With PBEsol+DMFT, we obtain for MgZrRu₄ (F4̄3m) (on the lattice of MgZrCo4) an electronic heat capacity coefficient γ of 14.166 mJ/(mol K²).
Calculations on HfNbAsP (P-6m2) with PBEsol+DMFT yield an electronic heat capacity coefficient γ of 4.724 mJ/(mol K²).
Calculations on LaCuCoP2 (I-4m2) with PBEsol+DMFT yield an electronic heat capacity coefficient γ of 7.835 mJ/(mol K²).
Calculations on NbAu (P4/mmm) with PBEsol+DMFT yield an electronic heat capacity coefficient γ of 4.866 mJ/(mol K²).
Calculations on LaRhGa₄Si₂ (P4/mmm) with PBEsol+DMFT yield an electronic heat capacity coefficient γ of 4.512 mJ/(mol K²).
Calculations on HfFe2In (P4/mmm) (on the lattice of TiFe2In) with PBEsol+DMFT yield an electronic heat capacity coefficient γ of 25.540 mJ/(mol K²).
Calculations on PrFeSi (P4/nmm) with PBEsol+DMFT yield an electronic heat capacity coefficient γ of 9.021 mJ/(mol K²).
With PBEsol+DMFT, we obtain for moly disulfide (MoS₂) (R3̄m) an electronic heat capacity coefficient γ of 3.195 mJ/(mol K²).
With PBEsol+DMFT, we obtain for the (0001) surface plane of Pd₃In (P6₃/mmc) (15.9 Å film) an electronic heat capacity coefficient γ of 3.744 mJ/(mol K²).
Calculations on Ca₂RuRhN₂ (Pmmm) with PBEsol+DMFT yield an electronic heat capacity coefficient γ of 9.552 mJ/(mol K²).
With PBEsol+DMFT, we obtain for Ta₆FeBi₂ (P6̄2m) (on the lattice of Ta6FeSb2) an electronic heat capacity coefficient γ of 13.248 mJ/(mol K²).
Calculations on Co2VSi3 (P-4m2) with PBEsol+DMFT yield an electronic heat capacity coefficient γ of 8.442 mJ/(mol K²).
Calculations on Ti₂TaMoS₈ (Pmm2) with PBEsol+DMFT yield an electronic heat capacity coefficient γ of 5.51 mJ/(mol K²).
When Co2B (I4/mcm) is measured, the Sommerfeld coefficient is 13.401 mJ/(mol K²). Calculations on dicobalt boride (Co₂B) (I4/mcm) with PBEsol+DMFT yield an electronic heat capacity coefficient γ of 32.19 mJ/(mol K²).
With PBEsol+DMFT, we obtain for nickel monoaluminide (NiAl) (P2₁3) an electronic heat capacity coefficient γ of 1.780 mJ/(mol K²).
With PBEsol+DMFT, we obtain for Y4ZrTiZn6 (C2/m) an electronic heat capacity coefficient γ of 51.35 mJ/(mol K²).
Calculations on LiCa₂RuO₆ (I4/m) (+0.8% uniaxial strain along [110]) with PBEsol+DMFT yield an electronic heat capacity coefficient γ of 21.19 mJ/(mol K²).
With PBEsol+DMFT, we obtain for W2Ir3Ni3 (P-6m2) an electronic heat capacity coefficient γ of 15.744 mJ/(mol K²).
Calculations on Hf₄Ru₅Zn (P4/mmm) with PBEsol+DMFT yield an electronic heat capacity coefficient γ of 9.54 mJ/(mol K²).
With PBEsol+DMFT, we obtain for CoCuPt₈ (Cmmm) an electronic heat capacity coefficient γ of 197.7 mJ/(mol K²).
Calculations on Ta₃Rh (Pm3̄n) with PBEsol+DMFT yield an electronic heat capacity coefficient γ of 4.428 mJ/(mol K²).
With PBEsol+DMFT, we obtain for TiGaSi (Cmcm) (at 12 GPa) an electronic heat capacity coefficient γ of 3.885 mJ/(mol K²).
With PBEsol+DMFT, we obtain for Y₃RuSn₃Ge₂ (P6̄2m) an electronic heat capacity coefficient γ of 11.466 mJ/(mol K²).
With PBEsol+DMFT, we obtain for VMnIrNi (Pmmm) an electronic heat capacity coefficient γ of 24.220 mJ/(mol K²).
With PBEsol+DMFT, we obtain for TiAuIn₂ (P4/mmm) (-2.4% uniaxial strain along [001]) an electronic heat capacity coefficient γ of 5.944 mJ/(mol K²).
Calculations on TiNbCo₁₀ (C2/m) with PBEsol+DMFT yield an electronic heat capacity coefficient γ of 125.5 mJ/(mol K²).
Calculations on Sr2HfNbO6 (P4/mmm) with PBEsol+DMFT yield an electronic heat capacity coefficient γ of 11.35 mJ/(mol K²).
With PBEsol+DMFT, we obtain for Nb₄GaSi (I422) an electronic heat capacity coefficient γ of 9.834 mJ/(mol K²).
With PBEsol+DMFT, we obtain for the (100) surface plane of TiPt₇ (I4/mmm) (3.9 Å film) an electronic heat capacity coefficient γ of 26.424 mJ/(mol K²).
Calculations on PtTiMoS6 (P3m1) with PBEsol+DMFT yield an electronic heat capacity coefficient γ of 3.519 mJ/(mol K²).
Calculations on Nb₅Fe (P4/mmm) with PBEsol+DMFT yield an electronic heat capacity coefficient γ of 20.310 mJ/(mol K²).
In the lab, unstrained Co (P63/mmc) shows a Sommerfeld coefficient of 4.73 mJ/(mol K²) (low-temperature specific heat). With PBEsol+DMFT, we obtain for hcp cobalt metal (Co) (P6₃/mmc) (+2% uniaxial strain along [1-100], other dimensions held) an electronic heat capacity coefficient γ of 13.84 mJ/(mol K²).